DFT-r2SCAN gives Mg2AlCr3S8 (space group R-3m) a highest phonon frequency of 437 cm-1, a highest longitudinal phonon frequency at gamma of 421 cm-1, a mean phonon frequency of 261 cm-1, a Debye temperature of the mean phonon frequency of 501 K, a widest phonon gap of 0 cm-1 and a zero point energy of 48.5 meV/atom.
r2SCAN+U gives orthorhombic yttrium nickelate perovskite (remark: has imaginary modes; may be too low, without LO-TO splitting) a highest phonon frequency of 597 cm-1.
DFT-r2SCAN gives Fe3Pd5 (space group Cmmm) a highest phonon frequency of 258 cm-1, a mean phonon frequency of 153 cm-1, a Debye temperature of the mean phonon frequency of 293 K, a widest phonon gap of 0 cm-1, a zero point energy of 28.4 meV/atom and an isochoric specific heat at 298 K of 0.271 J/(g K).
r2SCAN+rVV10 predicts that Sr2Bi2Se5 (space group P-3m1) has a highest phonon frequency of 212 cm-1, a highest longitudinal phonon frequency at gamma of 212 cm-1, a mean phonon frequency of 111 cm-1, a Debye temperature of the mean phonon frequency of 212 K, a widest phonon gap of 0 cm-1 and a zero point energy of 20.6 meV/atom.
DFT-r2SCAN gives LiSr3SbO6 (space group R-3c) a highest phonon frequency of 680 cm-1, a highest longitudinal phonon frequency at gamma of 678 cm-1, a mean phonon frequency of 295 cm-1, a Debye temperature of the mean phonon frequency of 566 K, a widest phonon gap of 52 cm-1 and a zero point energy of 54.9 meV/atom.
DFT-r2SCAN gives CoPS (space group Pbca) a highest phonon frequency of 487 cm-1, a highest longitudinal phonon frequency at gamma of 487 cm-1, a mean phonon frequency of 325 cm-1, a Debye temperature of the mean phonon frequency of 623 K, a widest phonon gap of 0 cm-1 and a zero point energy of 60.4 meV/atom.
r2SCAN+rVV10 gives Ba3LaYS6 (space group R-3c) a highest phonon frequency of 316 cm-1, a highest longitudinal phonon frequency at gamma of 316 cm-1, a mean phonon frequency of 159 cm-1, a Debye temperature of the mean phonon frequency of 304 K, a widest phonon gap of 0 cm-1 and a zero point energy of 29.5 meV/atom.
DFT-r2SCAN predicts that Sr2V2O7 (space group C2/m) has a highest phonon frequency of 965 cm-1, a highest longitudinal phonon frequency at gamma of 965 cm-1, a mean phonon frequency of 364 cm-1, a Debye temperature of the mean phonon frequency of 698 K, a widest phonon gap of 258 cm-1 and a zero point energy of 67.7 meV/atom.
r2SCAN+U gives Zn2Fe3CrO8 (space group R-3m) a highest phonon frequency of 670 cm-1, a mean phonon frequency of 363 cm-1, a Debye temperature of the mean phonon frequency of 695 K, a widest phonon gap of 0 cm-1, a zero point energy of 67.4 meV/atom and an isochoric specific heat at 298 K of 0.557 J/(g K).
r2SCAN+U predicts that thallium cobalt trichloride (space group P63/mmc) (remark: has imaginary modes; may be too low, without LO-TO splitting) has a highest phonon frequency of 283 cm-1.
r2SCAN+rVV10 gives Ba2CdBr6 (space group P21/c) a highest phonon frequency of 184 cm-1, a highest longitudinal phonon frequency at gamma of 184 cm-1, a mean phonon frequency of 92 cm-1, a Debye temperature of the mean phonon frequency of 177 K, a widest phonon gap of 0 cm-1 and a zero point energy of 17.2 meV/atom.
DFT-r2SCAN predicts that TiCu2 (space group Cmcm) has a highest phonon frequency of 284 cm-1, a mean phonon frequency of 183 cm-1, a Debye temperature of the mean phonon frequency of 351 K, a widest phonon gap of 0 cm-1, a zero point energy of 34.0 meV/atom and an isochoric specific heat at 298 K of 0.399 J/(g K).
DFT-r2SCAN predicts that Mg2GaSbN4 (space group Pmn21) has a highest phonon frequency of 762 cm-1, a highest longitudinal phonon frequency at gamma of 762 cm-1, a mean phonon frequency of 411 cm-1, a Debye temperature of the mean phonon frequency of 789 K, a widest phonon gap of 66 cm-1 and a zero point energy of 76.5 meV/atom.
DFT-r2SCAN predicts that Hf6ON (space group R-3) has a highest phonon frequency of 548 cm-1, a mean phonon frequency of 212 cm-1, a Debye temperature of the mean phonon frequency of 407 K, a widest phonon gap of 200 cm-1, a zero point energy of 39.5 meV/atom and an isochoric specific heat at 298 K of 0.162 J/(g K).
DFT-r2SCAN gives garnet-type Sr3In2Ge3O12 a highest phonon frequency of 786 cm-1, a mean phonon frequency of 352 cm-1, a Debye temperature of the mean phonon frequency of 675 K, a widest phonon gap of 138 cm-1, a zero point energy of 65.4 meV/atom and an isochoric specific heat at 298 K of 0.426 J/(g K).
DFT-r2SCAN gives BiGa2S4 (space group P4/nnc) a highest phonon frequency of 400 cm-1, a mean phonon frequency of 204 cm-1, a Debye temperature of the mean phonon frequency of 391 K, a widest phonon gap of 52 cm-1, a zero point energy of 37.9 meV/atom and an isochoric specific heat at 298 K of 0.332 J/(g K).
r2SCAN+U gives LaV(PO4)2 (space group C2) a highest phonon frequency of 1197 cm-1, a highest longitudinal phonon frequency at gamma of 1188 cm-1, a mean phonon frequency of 480 cm-1, a Debye temperature of the mean phonon frequency of 921 K, a widest phonon gap of 236 cm-1 and a zero point energy of 89.3 meV/atom.
DFT-r2SCAN gives Y2ScInS6 (space group R3) a highest phonon frequency of 363 cm-1, a highest longitudinal phonon frequency at gamma of 363 cm-1, a mean phonon frequency of 194 cm-1, a Debye temperature of the mean phonon frequency of 373 K, a widest phonon gap of 0 cm-1 and a zero point energy of 36.1 meV/atom.
DFT-r2SCAN predicts that D03 TaW3 has a highest phonon frequency of 215 cm-1, a mean phonon frequency of 162 cm-1, a Debye temperature of the mean phonon frequency of 311 K, a widest phonon gap of 0 cm-1, a zero point energy of 30.2 meV/atom and an isochoric specific heat at 298 K of 0.129 J/(g K).
r2SCAN+U gives BaDyFe4O7 (space group P1) a highest phonon frequency of 649 cm-1, a highest longitudinal phonon frequency at gamma of 637 cm-1, a mean phonon frequency of 289 cm-1, a Debye temperature of the mean phonon frequency of 554 K, a widest phonon gap of 8 cm-1 and a zero point energy of 53.7 meV/atom.